{"formula": "Ca4Pd3Ag", "sg": "No. 123", "xc": "r²SCAN", "field gradient Vzz (Ca) [×10²¹ V/m²]": -0.40, "field gradient's asymmetry (Ca)": 0.66, "quadrupole coupling size (Ca) [MHz]": 0.399, "highest NQR line (Ca) [MHz]": 0.082}
{"formula": "Ti2Rh3Zn2", "sg": "No. 12", "xc": "r²SCAN", "field gradient Vzz (Ti) [×10²¹ V/m²]": 2.86, "field gradient's asymmetry (Ti)": 0.34, "quadrupole coupling size (Ti) [MHz]": 17.1, "highest NQR line (Ti) [MHz]": 3.62, "field gradient Vzz (Zn) [×10²¹ V/m²]": 4.00, "field gradient's asymmetry (Zn)": 0.84}
{"formula": "Pd6AuBi", "sg": "No. 225", "xc": "r²SCAN", "field gradient Vzz (Pd) [×10²¹ V/m²]": 8.45, "field gradient's asymmetry (Pd)": 0.02, "quadrupole coupling size (Pd) [MHz]": 135, "highest NQR line (Pd) [MHz]": 40.5, "field gradient Vzz (Au) [×10²¹ V/m²]": 0.00, "field gradient Vzz (Bi) [×10²¹ V/m²]": 0.00}
{"formula": "C8H7BrN2", "sg": "No. 14", "xc": "r²SCAN+rVV10", "field gradient Vzz (Br) [×10²¹ V/m²]": 76.3, "field gradient's asymmetry (Br)": 0.03, "quadrupole coupling size (Br) [MHz]": 570, "highest NQR line (Br) [MHz]": 285}